Calculated properties

| crystal | symmetry | case | functional | no-phonon line energy for hole trapping by the defect in charge state 0 [eV] | relaxation energy for hole capture in charge state 0 [eV] | mean energy of the phonons coupled to hole capture by a centre of charge 0 [meV] | lower bound on the Huang–Rhys factor S for hole capture in charge state 0 | classical barrier ΔE_b for non-radiative hole capture in the 0 charge state [eV] | peak emission energy E_em for hole capture at charge 0 (if radiative) [eV] |
|---|---|---|---|---|---|---|---|---|---|
| monoclinic Mo2ZrO8 | C2/m | Cl-for-O substitution, site multiplicity 4, Wyckoff letter i, coordinates 0.39, 0, 0.63 | hybrid DFT (HSE06) | 3.35 | 1.10 | 85 | 12.9 | 1.16 | 2.25 |